CaAl<sub>2</sub>SiO<sub>6</sub> (Cc, monoclinic), Va<sub>Ca</sub> defect, under the most favorable growth conditions for the defect / r2SCAN with HSE06 band edges / energy of formation for net charge -1 with the electron chemical potential at the VBM: 4.39 eV / energy of formation for net charge -2 with the electron chemical potential at the VBM: 7.05 eV
Zn3WN4 (Pmn21), interstitial H, in the growth that favours it most / r2SCAN with HSE06 band edges / energy of formation for net charge +1 with the electron chemical potential at the VBM: -0.42 eV / energy of formation for net charge -1 with the electron chemical potential at the VBM: 4.77 eV
Ti<sub>2</sub>Pt<sub>2</sub>SnSi (Pm, monoclinic), Va<sub>Si</sub> defect, 1a (0.25, 0, 0.24), allowed μ<sub>i</sub> giving the lowest defect ΔH<sub>f</sub> / r2SCAN with HSE06 band edges (remark: further charges may be stable) / energy of formation for net charge +1 with the electron chemical potential at the VBM: 2.73 eV / energy of formation for net charge 0 with the electron chemical potential at the VBM: 3.10 eV / energy of formation for net charge -1 with the electron chemical potential at the VBM: 3.76 eV / energy of formation for net charge -2 with the electron chemical potential at the VBM: 4.61 eV / energy of formation for net charge -3 with the electron chemical potential at the VBM: 5.62 eV / energy of formation for net charge -4 with the electron chemical potential at the VBM: 6.86 eV
LiMg2InSe4 (Pmn21), Mn on Mg's site, in the growth that favours it most / r2SCAN+rVV10 with HSE06 band edges / energy of formation for net charge -1 with the electron chemical potential at the VBM: 3.54 eV
La<sub>2</sub>NBr<sub>2</sub>F (Ibam, orthorhombic), F<sub>N</sub> defect, under the most favorable growth conditions for the defect / r2SCAN with HSE06 band edges (remark: further charges may be stable) / energy of formation for net charge +2 with the electron chemical potential at the VBM: -5.99 eV
indium antimonate (InSbO<sub>4</sub>) (P2<sub>1</sub>/c, monoclinic), Sn<sub>In</sub> defect, under the most favorable growth conditions for the defect / r2SCAN with HSE06 band edges / energy of formation for net charge +1 with the electron chemical potential at the VBM: -2.70 eV / energy of formation for net charge 0 with the electron chemical potential at the VBM: 0.02 eV
BiBO3 (P21/c), Pb on Bi's site, in the growth that favours it most / r2SCAN with HSE06 band edges / energy of formation for net charge 0 with the electron chemical potential at the VBM: 1.22 eV / energy of formation for net charge -1 with the electron chemical potential at the VBM: 2.07 eV
BiTaO4 (Pnna), interstitial Bi, in the growth that favours it most / r2SCAN with HSE06 band edges (remark: further charges may be stable) / energy of formation for net charge +5 with the electron chemical potential at the VBM: -6.12 eV / energy of formation for net charge +4 with the electron chemical potential at the VBM: -5.34 eV / energy of formation for net charge +3 with the electron chemical potential at the VBM: -4.42 eV / energy of formation for net charge +2 with the electron chemical potential at the VBM: -1.25 eV / energy of formation for net charge +1 with the electron chemical potential at the VBM: 1.60 eV
BeZnGe2As4 (I-42m), interstitial H, in the growth that favours it most / r2SCAN with HSE06 band edges / energy of formation for net charge +1 with the electron chemical potential at the VBM: 1.33 eV / energy of formation for net charge 0 with the electron chemical potential at the VBM: 1.78 eV / energy of formation for net charge -1 with the electron chemical potential at the VBM: 2.77 eV
hexagonal zinc telluride (P6<sub>3</sub>mc, hexagonal), N<sub>Te</sub> defect, under the most favorable growth conditions for the defect / r2SCAN+rVV10 with HSE06 band edges / energy of formation for net charge 0 with the electron chemical potential at the VBM: 2.62 eV / energy of formation for net charge -1 with the electron chemical potential at the VBM: 2.71 eV
BiScS<sub>3</sub> (P2<sub>1</sub>/m, monoclinic), H<sub>i</sub> defect, under the most favorable growth conditions for the defect / r2SCAN+rVV10 with HSE06 band edges / energy of formation for net charge +1 with the electron chemical potential at the VBM: 0.01 eV / energy of formation for net charge -1 with the electron chemical potential at the VBM: 2.96 eV
K3Au3Sb2 (potassium gold antimonide) (#166), Au-site Tb, in the growth limit that most favours this defect / r2SCAN+rVV10 with HSE06 band edges / energy of formation for net charge +2 with the electron chemical potential at the VBM: 1.19 eV / energy of formation for net charge +1 with the electron chemical potential at the VBM: 1.72 eV / energy of formation for net charge 0 with the electron chemical potential at the VBM: 2.89 eV / energy of formation for net charge -1 with the electron chemical potential at the VBM: 4.55 eV / energy of formation for net charge -2 with the electron chemical potential at the VBM: 6.53 eV
AgCu2PSe4 (I-42m), Cu vacancy, in the growth that favours it most / r2SCAN with HSE06 band edges / energy of formation for net charge 0 with the electron chemical potential at the VBM: 0.27 eV / energy of formation for net charge -1 with the electron chemical potential at the VBM: 0.32 eV
Sr<sub>6</sub>Y<sub>2</sub>Ga<sub>4</sub>O<sub>15</sub> (C2, monoclinic), Li<sub>Sr</sub> defect, 2a (0, 0, 0), allowed μ<sub>i</sub> giving the lowest defect ΔH<sub>f</sub> / r2SCAN with HSE06 band edges (remark: further charges may be stable) / energy of formation for net charge +1 with the electron chemical potential at the VBM: 2.03 eV / energy of formation for net charge 0 with the electron chemical potential at the VBM: 1.82 eV / energy of formation for net charge -1 with the electron chemical potential at the VBM: 3.15 eV
C-type lanthanum oxide, Li<sub>i</sub> defect, under the most favorable growth conditions for the defect / r2SCAN with HSE06 band edges (remark: further charges may be stable) / energy of formation for net charge +1 with the electron chemical potential at the VBM: -3.65 eV
chalcopyrite magnesium silicon phosphide, vanadium replacing magnesium, under the most favorable growth conditions for the defect / r2SCAN with HSE06 band edges / energy of formation for net charge +3 with the electron chemical potential at the VBM: 1.22 eV / energy of formation for net charge +2 with the electron chemical potential at the VBM: 0.47 eV / energy of formation for net charge +1 with the electron chemical potential at the VBM: 0.25 eV / energy of formation for net charge 0 with the electron chemical potential at the VBM: 1.35 eV / energy of formation for net charge -1 with the electron chemical potential at the VBM: 3.53 eV / energy of formation for net charge -2 with the electron chemical potential at the VBM: 6.30 eV
Al<sub>2</sub>Te<sub>5</sub> (C2/m, monoclinic), As<sub>Te</sub> defect, Wyckoff position 4i (0.41, 0, 0.12), at the chemical potential limit that most favours the defect / r2SCAN+rVV10 with HSE06 band edges / energy of formation for net charge 0 with the electron chemical potential at the VBM: 1.09 eV / energy of formation for net charge -1 with the electron chemical potential at the VBM: 1.14 eV
2H-tungsten disulfide, Bi<sub>S</sub> defect, under the most favorable growth conditions for the defect / r2SCAN+rVV10 with HSE06 band edges / energy of formation for net charge +1 with the electron chemical potential at the VBM: 2.13 eV / energy of formation for net charge 0 with the electron chemical potential at the VBM: 1.86 eV / energy of formation for net charge -1 with the electron chemical potential at the VBM: 2.16 eV
tetradymite (Bi<sub>2</sub>Te<sub>2</sub>S) (R-3m, rhombohedral), Va<sub>Bi</sub> defect, under the most favorable growth conditions for the defect / r2SCAN+rVV10 with HSE06 band edges / energy of formation for net charge +3 with the electron chemical potential at the VBM: 0.86 eV / energy of formation for net charge +2 with the electron chemical potential at the VBM: 0.99 eV / energy of formation for net charge +1 with the electron chemical potential at the VBM: 0.88 eV / energy of formation for net charge -1 with the electron chemical potential at the VBM: 2.17 eV / energy of formation for net charge -2 with the electron chemical potential at the VBM: 2.37 eV / energy of formation for net charge -3 with the electron chemical potential at the VBM: 2.52 eV
CaAgSb (Pnma), Ho on Ca's site, in the growth that favours it most / r2SCAN with HSE06 band edges (remark: further charges may be stable) / energy of formation for net charge +1 with the electron chemical potential at the VBM: 0.65 eV / energy of formation for net charge 0 with the electron chemical potential at the VBM: 1.05 eV
hexagonal-diamond germanium (P6<sub>3</sub>/mmc, hexagonal), B<sub>Ge</sub> defect, under the most favorable growth conditions for the defect / r2SCAN with HSE06 band edges / energy of formation for net charge 0 with the electron chemical potential at the VBM: 0.87 eV / energy of formation for net charge -1 with the electron chemical potential at the VBM: 0.89 eV
cesium lithium sulfate (CsLiSO<sub>4</sub>) (Pnma, orthorhombic), N<sub>O</sub> defect, 4c position, (x, y, z) = (0.27, 0.25, 0.73), growth chemical potentials minimizing the defect's E<sub>form</sub> / r2SCAN with HSE06 band edges (remark: The perfect crystal gains by a distortion that a defect or a carrier set off in another calculation, so it is probably unstable at 0 K, and these numbers are for the undistorted form) / energy of formation for net charge +1 with the electron chemical potential at the VBM: 2.01 eV / energy of formation for net charge 0 with the electron chemical potential at the VBM: 3.34 eV / energy of formation for net charge -1 with the electron chemical potential at the VBM: 6.64 eV
Tb<sub>3</sub>Cu<sub>3</sub>Sb<sub>4</sub> (I-43d, cubic), C<sub>Sb</sub> defect, under the most favorable growth conditions for the defect / r2SCAN with HSE06 band edges / energy of formation for net charge +1 with the electron chemical potential at the VBM: 4.52 eV / energy of formation for net charge 0 with the electron chemical potential at the VBM: 4.38 eV / energy of formation for net charge -1 with the electron chemical potential at the VBM: 4.74 eV
calcium zinc oxysulfide (CaZnOS) (P6<sub>3</sub>mc, hexagonal), Va<sub>Zn</sub> defect, under the most favorable growth conditions for the defect / r2SCAN with HSE06 band edges / energy of formation for net charge +4 with the electron chemical potential at the VBM: 1.11 eV / energy of formation for net charge +3 with the electron chemical potential at the VBM: 1.18 eV / energy of formation for net charge +2 with the electron chemical potential at the VBM: 1.49 eV / energy of formation for net charge +1 with the electron chemical potential at the VBM: 2.60 eV / energy of formation for net charge 0 with the electron chemical potential at the VBM: 3.04 eV / energy of formation for net charge -1 with the electron chemical potential at the VBM: 4.15 eV